Calculated properties

Y6Ag3Al (P21/m)
functional: DFT (r2SCAN)
formation energy: -0.24 eV per atom

potassium yttrium selenide KYSe2 (R-3m)
functional: r2SCAN+rVV10
formation energy: -2.06 eV per atom

Te4O9 (R-3)
functional: r2SCAN+rVV10
formation energy: -1.10 eV per atom

potassium cadmium titanium oxide K2CdTiO4 (I-4)
functional: RPA@r2SCAN
formation energy: -2.22 eV per atom

TaNb2Ru8Co intermetallic (Cm)
functional: DFT-PBEsol
formation energy: -0.14 eV per atom

Lu0.5Sc0.5VO4 (I41/amd), random alloy
functional: DFT (r2SCAN)
formation energy: -3.19 eV per atom

ε1-copper germanide (Pmmn)
functional: DFT (r2SCAN)
formation energy: 0.01 eV per atom

LuAgTe2 (P-421m)
functional: optPBE-vdW
remark: doubtful: it includes the strain energy of another functional's geometry
formation energy: -0.85 eV per atom

BaSrPt4 (F-43m)
functional: DFT (r2SCAN)
formation energy: -0.89 eV per atom

Ce2Tc2Ge2C (C2/m)
functional: DFT (r2SCAN)
formation energy: -0.63 eV per atom

Zr4AlPN2 (P-6m2)
functional: DFT (r2SCAN)
formation energy: -1.41 eV per atom

tantalum nickel germanide TaNiGe (P-62m)
functional: optPBE-vdW
formation energy: -0.31 eV per atom